Computed values

[DFT (r2SCAN)] Ga₂Pd₉V (P4/mmm, #123): average Bader volume of V = 9.9 Å³, average Bader volume of Pd = 15.7 Å³, average Bader volume of Ga = 12.1 Å³
[DFT (r2SCAN)] SnNi₁₄Nb (P4/mmm, #123): average Bader volume of Nb = 12.3 Å³, average Bader volume of Ni = 11.2 Å³, average Bader volume of Sn = 14.2 Å³
[r2SCAN+U] Ti₃Fe₇O₁₅ (Cc, #9): average Bader volume of Fe = 8.4 Å³, average Bader volume of Ti = 7.0 Å³, average Bader volume of O = 12.0 Å³
[DFT (r2SCAN)] Zr₃Mg₃Sc (P6₃/m, #176): average Bader volume of Sc = 14.3 Å³, average Bader volume of Mg = 11.2 Å³, average Bader volume of Zr = 37.3 Å³
[r2SCAN+rVV10] UTl₄Te₅ (I4/m, #87): average Bader volume of Tl = 29.7 Å³, average Bader volume of U = 23.5 Å³, average Bader volume of Te = 40.4 Å³
[r2SCAN+rVV10] GeIrSe₄ (C2/m, #12): average Bader volume of Ge = 13.6 Å³, average Bader volume of Ir = 16.8 Å³, average Bader volume of Se = 25.0 Å³
[DFT (r2SCAN)] Cu₂Ca₅ (C2/c, #15): average Bader volume of Ca = 20.6 Å³, average Bader volume of Cu = 57.5 Å³
[DFT (r2SCAN)] NdTmS3 (P21/m): average Bader volume of Nd = 18.6 Å³, average Bader volume of Tm = 14.3 Å³, average Bader volume of S = 26.9 Å³
[DFT (r2SCAN)] Sn₂Cu₉Ca (P4/mbm, #127): average Bader volume of Ca = 13.1 Å³, average Bader volume of Cu = 13.5 Å³, average Bader volume of Sn = 20.5 Å³
[DFT (r2SCAN)] GaPOS₃ (P1, #1): average Bader volume of Ga = 11.9 Å³, average Bader volume of P = 8.1 Å³, average Bader volume of O = 17.5 Å³, average Bader volume of S = 29.2 Å³
[DFT (r2SCAN)] AlPdO₂ (R-3m, #166): average Bader volume of Pd = 15.8 Å³, average Bader volume of Al = 3.1 Å³, average Bader volume of O = 11.3 Å³
[r2SCAN+rVV10] LaPSe₄ (P2₁/m, #11): average Bader volume of La = 22.1 Å³, average Bader volume of P = 14.6 Å³, average Bader volume of Se = 33.7 Å³
[r2SCAN+U] double perovskite Ti₂MnCaO₆ (P4₂mc, #105): average Bader volume of Ca = 11.0 Å³, average Bader volume of Mn = 10.2 Å³, average Bader volume of Ti = 6.8 Å³, average Bader volume of O = 12.2 Å³
[DFT (r2SCAN)] Ga₆Ir₇Sc₄ (Im-3m, #229): average Bader volume of Sc = 10.3 Å³, average Bader volume of Ir = 20.9 Å³, average Bader volume of Ga = 13.9 Å³
[r2SCAN+rVV10] CdHg₄TeSe₄ (I-4m2, #119): average Bader volume of Hg = 27.9 Å³, average Bader volume of Cd = 22.4 Å³, average Bader volume of Te = 38.0 Å³, average Bader volume of Se = 31.9 Å³
[DFT (r2SCAN)] Pd3Se4 (Fd-3m): average Bader volume of Pd = 18.0 Å³, average Bader volume of Se = 23.2 Å³
[DFT (r2SCAN)] Gd2Ti3Ge4 (Pnma): average Bader volume of Gd = 17.8 Å³, average Bader volume of Ti = 12.0 Å³, average Bader volume of Ge = 25.0 Å³
[DFT (r2SCAN)] Fr3CoH6 (Fm-3m): average Bader volume of Fr = 38.9 Å³, average Bader volume of Co = 12.2 Å³, average Bader volume of H = 10.1 Å³
[r2SCAN+U] Cu₂Sr₂TeO₆Br₂ (P2₁/c, #14): average Bader volume of Sr = 18.8 Å³, average Bader volume of Cu = 9.8 Å³, average Bader volume of Te = 8.5 Å³, average Bader volume of Br = 39.8 Å³, average Bader volume of O = 13.5 Å³
[DFT (r2SCAN)] VP₄ (C2/c, #15): average Bader volume of V = 10.2 Å³, average Bader volume of P = 17.8 Å³
[r2SCAN+rVV10] Ac2Ga2S (R-3m): average Bader volume of Ac = 27.1 Å³, average Bader volume of Ga = 24.9 Å³, average Bader volume of S = 30.6 Å³
[DFT (r2SCAN)] Pd9CuAg2 (P4/mmm): average Bader volume of Pd = 15.5 Å³, average Bader volume of Cu = 11.2 Å³, average Bader volume of Ag = 14.8 Å³
[DFT (r2SCAN)] Sn₃ZnSr₂ (Pmm2, #25): average Bader volume of Sr = 21.9 Å³, average Bader volume of Zn = 25.2 Å³, average Bader volume of Sn = 37.9 Å³
[DFT (r2SCAN)] SnCa₂S₄ (Pbam, #55): average Bader volume of Ca = 13.6 Å³, average Bader volume of Sn = 15.0 Å³, average Bader volume of S = 29.5 Å³
[r2SCAN+U+rVV10] MnCdCsCl₅ (C2/c, #15): average Bader volume of Cs = 37.2 Å³, average Bader volume of Cd = 16.2 Å³, average Bader volume of Mn = 14.2 Å³, average Bader volume of Cl = 33.5 Å³
[DFT (r2SCAN)] Re₂Ra₃O₉ (R-3m, #166): average Bader volume of Ra = 24.3 Å³, average Bader volume of Re = 9.7 Å³, average Bader volume of O = 12.8 Å³
[DFT (r2SCAN)] PdMg₁₁Ba (C2/m, #12): average Bader volume of Ba = 30.5 Å³, average Bader volume of Mg = 18.0 Å³, average Bader volume of Pd = 66.2 Å³
[DFT (r2SCAN)] V₂NbKO₈ (Pnma, #62): average Bader volume of K = 20.9 Å³, average Bader volume of Nb = 8.9 Å³, average Bader volume of V = 7.6 Å³, average Bader volume of O = 16.7 Å³
[DFT (r2SCAN)] BiLa₂CaO₆ (R3, #146): average Bader volume of Ca = 11.8 Å³, average Bader volume of La = 19.7 Å³, average Bader volume of Bi = 16.1 Å³, average Bader volume of O = 15.5 Å³
[DFT (r2SCAN)] scheelite NbLuO₄: average Bader volume of Lu = 11.3 Å³, average Bader volume of Nb = 9.6 Å³, average Bader volume of O = 12.6 Å³
[DFT (r2SCAN)] CaLaNi4In2 (Pmm2): average Bader volume of Ca = 13.9 Å³, average Bader volume of La = 22.0 Å³, average Bader volume of Ni = 14.8 Å³, average Bader volume of In = 27.1 Å³
[DFT (r2SCAN)] BiPt₉Y₂ (P4/mmm, #123): average Bader volume of Y = 12.1 Å³, average Bader volume of Pt = 18.6 Å³, average Bader volume of Bi = 16.6 Å³